We ran r2SCAN+rVV10 on CdBiSb (P3m1) and found that its unscreened plasma energy of free electrons is 6.10 eV, its least unscreened plasma energy over polarisations is 5.96 eV, its lowest plasmon is 12.63 eV, its plasmonic quality −ε1/ε2 at 633 nm is 0.89, its sunlight absorbed by an opaque piece is 20 % and its daylight through a 10 nm film is 15 %.